First-principles data

r²SCAN predicts that the dilute limit of Ta doping in Al$_7$Co$_2$Mn$_2$ [No. 12] (remark: it replaces Co) has an E$_{sol}$ at the solubility limit of 1.13 eV, a volume difference relative to the pure host of 10.3 Å³ per solute atom and a magnetic moment of the solute atom of 0.5 μB.
r²SCAN predicts that dilute substitutional Y on the vanadium site in V$_3$B$_2$ [No. 127] has an E$_{sol}$ at the solubility limit of 4.58 eV and a volume difference relative to the pure host of 12.0 Å³ per solute atom.
r²SCAN predicts that the dilute limit of Sr doping in Ru$_2$ThSi$_2$ [No. 139] (remark: it replaces Th) has an E$_{sol}$ at the solubility limit of 0.30 eV and a volume difference relative to the pure host of 2.0 Å³ per solute atom.
r²SCAN gives the dilute limit of Ba doping in BiLa$_2$O$_2$ [No. 139] (remark: it replaces La) an E$_{sol}$ at the solubility limit of 0.17 eV and a volume difference relative to the pure host of 16.4 Å³ per solute atom.
r²SCAN predicts that the dilute limit of Sc doping in InHf$_2$C MAX phase (remark: it replaces Hf) has an E$_{sol}$ at the solubility limit of 0.38 eV and a volume difference relative to the pure host of 2.7 Å³ per solute atom.
r²SCAN gives a dilute B solute on Si's site in Ti8GeSi7 [P-1] an E$_{sol}$ at the solubility limit of 1.26 eV and a volume difference relative to the pure host of -8.2 Å³ per solute atom.
r²SCAN gives the dilute limit of Cu doping in Sn$_3$NiSr [No. 107] (remark: it replaces Ni) an E$_{sol}$ at the solubility limit of 0.16 eV and a volume difference relative to the pure host of 6.2 Å³ per solute atom.